First-principles data

r2SCAN with spin-orbit coupling, self-consistent predicts that FePdPt in Cmmm has a self-consistent anisotropy constant K in r2SCAN of 3.11 MJ/m³ and a self-consistent anisotropy energy per magnetic atom in r2SCAN of 0.831 meV. DFT-r2SCAN gives orthorhombic Y6PdS4 in Cmcm a bulk modulus of 85 GPa. r2SCAN+rVV10 predicts that amorphous Zn/In-doped SnO2 (14 cation % Zn and 10 cation % In) (remark: a learned potential made the glass) has a harmonic heat capacity (500 K) of 0.449 J/(g K) and a harmonic heat capacity (600 K) of 0.463 J/(g K). DFT (LDA) predicts that trigonal Ti2SnS2Se4 in P3m1 (on the lattice of Hf2SnS2Se4) has a calculated band gap of 0.00 eV. DFT-r2SCAN gives tetragonal MnFeNi6 in P4/mmm an energy of formation of -0.18 eV/atom. SCAN+rVV10 predicts that Ge7SiC4 in P3m1 has a density of states within about 0.4 eV of the Fermi level of 0.162 states/eV per atom. DFT-r2SCAN gives tetragonal MnCuAu5 in P4/mmm a resistivity times mean free path along worst axis of 37.9 ×10⁻¹⁶ Ω m². dielectric-dependent PBE0 gives the 1L molybdenum disulfide/amorphous Be0.7Y0.3O1.15 interface (remark: a learned potential made the glass; this method failed its lab check) a calculated insulator gap of 6.943 eV.